Computed values

PBEsol run on RuS₂ in No. 58 finished: conventional cell volume (Z = 2) = 89.91 Å³
PET-OMat-S (machine-learned potential) run on PdAuSn₂ in No. 164 finished: conventional cell volume (4 atoms) = 88.64 Å³
PBE run on Heusler VCo₂Sn finished: volume of the unit cell (Z = 4) = 217.7 Å³, volume per atom = 13.61 Å³
PET-OMAD-S+D3(BJ) (machine-learned potential) run on CdSe in No. 154 (remark: doubtful) finished: unit-cell volume (Z = 3) = 129.0 Å³
r2SCAN run on HfZr₂Ni₄Sb₄ in No. 121 finished: unit cell volume (Z = 2) = 440.2 Å³
PBEsol run on Nb₆IrAu in No. 200 finished: unit cell volume = 135.9 Å³, number of atoms in the cell = 8
PET-MAD-S 1.6 (machine-learned potential) run on K₂SnBr₆ in No. 14 finished: cell volume V = 600.6 Å³, number of atoms in the cell = 18
rVV10 run on Hf₂S₃Te in No. 156 finished: volume of the unit cell = 148.2 Å³, number of formula units Z = 1
rev-vdW-DF2 run on Ta2Mo3 in Fmmm finished: unit cell volume = 331.0 Å³, number of formula units Z = 4
PBE run on Ga₂Se₅ in No. 87 finished: unit-cell volume = 371.0 Å³, number of formula units Z = 2
PBEsol run on Mn2CoMg in F-43m (remark: not the ground state) finished: unit-cell volume (Z = 4) = 208.0 Å³, volume per atom = 13.00 Å³
PBE+D3(BJ) run on beta-Ge₃N₄ in No. 176 finished: cell volume V (Z = 2) = 176.5 Å³